Simulation summary

- WZn$_{12}$ (Im-3): GGA-PBEsol unit-cell volume (26 atoms) 388.3 Å³, volume per atom 14.93 Å³
- FeCo$_9$Pt$_2$ (P3m1): HSE (remark: doubtful: the cell isn't fully relaxed) cell volume (Z = 1) 154.3 Å³
- Li4GeO4 (C2): r2SCAN+rVV10 cell volume V (Z = 2) 172.1 Å³, volume per atom 9.560 Å³
- PdPtSi$_2$ (P2$_1$/m): PET-OMat-S (machine-learned potential) unit cell volume (8 atoms) 121.7 Å³, volume per atom 15.21 Å³
- Li6O2(O2) (P2/m): r²SCAN conventional cell volume 332.0 Å³, number of atoms in the cell 40, volume per atom 8.300 Å³
- In$_2$BP$_3$ (Imm2): HSE cell volume V (Z = 2) 240.6 Å³
- C$_{18}$H$_{18}$BNO (P-1): r2SCAN+rVV10 unit-cell volume 676.3 Å³, number of atoms in the cell 78, volume per atom 8.670 Å³
- Mg$_8$SSe$_7$ (P3m1): HSE conventional cell volume 412.1 Å³, number of formula units Z 1
- CrN (P-6m2): PET-OMat-S (machine-learned potential) unit-cell volume 16.12 Å³, number of atoms in the cell 2, volume per atom 8.060 Å³
- In2Al2As3P (Amm2): PET-OMat-S (machine-learned potential) unit cell volume 409.4 Å³, number of formula units Z 2
- Al$_3$SbAs$_2$ (P3m1): PBEsol+D3 volume of the unit cell 147.3 Å³, number of atoms in the cell 6
- ScAl$_2$C$_2$ (P-3m1): r2SCAN+D4 unit cell volume 57.65 Å³, number of formula units Z 1, volume per atom 11.53 Å³
- SrNiF6 (R-3m): r2SCAN+U volume of the unit cell (hexagonal axes, Z = 3) 289.7 Å³, volume per atom 12.07 Å³
- CaCuVO$_4$(OH) (P2$_1$2$_1$2$_1$): r²SCAN volume of the conventional unit cell (Z = 4) 399.2 Å³
- LuTe (F-43m): PBE+D3(BJ) volume of the unit cell (Z = 4) 293.3 Å³
- Ti3Se2O4 (C2): PET-OMat-S (machine-learned potential) unit cell volume 457.8 Å³, number of formula units Z 2